Calculated properties

With DFT-PBEsol, we obtain for In2P2S2Te5Se (#1) a unit cell volume of 364.7 Å³ and a number of atoms in the cell of 12.
With HSE06+D3, we obtain for Ag2HgGa2Te5 (Cm) a unit cell volume (20 atoms) of 601.4 Å³.
Calculations on BaBr2 (R3m) with DFT-r2SCAN yield a unit cell volume (hexagonal axes) of 384.5 Å³, a number of atoms in the cell of 9 and a volume per atom of 42.72 Å³.
With DFT-r2SCAN, we obtain for In6AlAs5Sb2 (R3m) a unit cell volume (hexagonal axes, Z = 3) of 1240 Å³.
Calculations on Ti2MoN3 (#71) with MACE-MPA-0 (machine-learned potential) yield a unit cell volume (12 atoms) of 116.3 Å³.
With r2SCAN+D4, we obtain for 3R-cuprous ferrite a unit cell volume (hexagonal axes) of 134.6 Å³ and a number of atoms in the cell of 12.
With PBE+D3(BJ), we obtain for AgIn (#187) a unit cell volume of 40.26 Å³ and a number of formula units Z of 1.
With DFT-PBEsol, we obtain for HfTa2WC4 (R3m) a unit cell volume (hexagonal axes, Z = 3) of 264.8 Å³ and a volume per atom of 11.03 Å³.
With r2SCAN+rVV10, we obtain for potassium dichloroargentate (#63) a unit cell volume of 427.4 Å³ and a number of formula units Z of 4.
With SCAN, we obtain for In5P3As2 (#119) a unit cell volume (20 atoms) of 531.4 Å³.
With PET-OMat-S (machine-learned potential), we obtain for YMn2PN (#63) a unit cell volume of 255.1 Å³ and a number of atoms in the cell of 20.
With MACE-MPA-0 (machine-learned potential), we obtain for LiZrNiIn (#93) a unit cell volume of 270.2 Å³ and a number of formula units Z of 4.
Calculations on ZrSnS4 (P21) with PET-OMAD-S (machine-learned potential) yield a unit cell volume of 256.4 Å³ and a number of formula units Z of 2.
With DFT-r2SCAN, we obtain for CdSnTeO6 (#150) a unit cell volume (Z = 3) of 339.4 Å³.
With vdW-DF3-opt2, we obtain for Pt6GaGe (I-42m) a unit cell volume (Z = 2) of 242.8 Å³.
Calculations on Rb2Sn2S5 (Cmcm) with r2SCAN+rVV10 yield a unit cell volume (Z = 8) of 2374 Å³.
With DFT-HSE06, we obtain for IrZn2Ge (#194) a unit cell volume (Z = 2) of 124.2 Å³.
With DFT-r2SCAN, we obtain for AuCu3-type ScIn3 (#221) a unit cell volume (Z = 1) of 90.63 Å³ and a volume per atom of 22.66 Å³.
With PET-OMat-S (machine-learned potential), we obtain for La2Ni2Zn (#71) a unit cell volume of 206.4 Å³, a number of atoms in the cell of 10 and a volume per atom of 20.64 Å³.
Calculations on Zn2TaN3 (Cmc21) with DFT-HSE06 yield a unit cell volume of 304.9 Å³ and a number of formula units Z of 4.
With DFT-r2SCAN, we obtain for Ag2TcF6 (#136) a unit cell volume (Z = 2) of 287.1 Å³.
With DFT-r2SCAN, we obtain for Hf2Ni2Au (P4/mbm) a unit cell volume (10 atoms) of 158.3 Å³.
Calculations on NaLi3Cu4S4 (#12) with PET-OMat-S+D3(BJ) (machine-learned potential) (remark: doubtful: it relaxed to a cell whose proportions differ from the given one's by over 8%) yield a unit cell volume of 334.4 Å³ and a number of formula units Z of 2.
With DFT-r2SCAN, we obtain for Ba12Rh2Au5 (#12) a unit cell volume of 1651 Å³ and a number of formula units Z of 2.
With DFT (LDA), we obtain for Na3LiBr4 (P-43m) a unit cell volume of 239.1 Å³ and a number of formula units Z of 1.
Calculations on face-centered cubic aluminum with PET-MAD-S 1.6 (machine-learned potential) yield a unit cell volume of 63.72 Å³ and a number of atoms in the cell of 4.
With DFT-PBEsol, we obtain for Fe2Co2Ni (#160) a unit cell volume (hexagonal axes) of 160.7 Å³ and a number of formula units Z of 3.
With MACE-MPA-0+D3(BJ) (machine-learned potential), we obtain for Sr2BiVO6 (I4/m) a unit cell volume of 279.4 Å³ and a number of formula units Z of 2.
Calculations on CdZrSi2O7 (#5) with DFT-r2SCAN yield a unit cell volume of 272.1 Å³ and a number of formula units Z of 2.
Calculations on Tl2PdF3Br (Amm2) with r2SCAN0 yield a unit cell volume (Z = 2) of 312.3 Å³.
With DFT (LDA), we obtain for aluminum nitride (#194) a unit cell volume (4 atoms) of 57.32 Å³.
With DFT-HSE06, we obtain for NdAlGe2 (#164) a unit cell volume of 183.8 Å³ and a number of formula units Z of 2.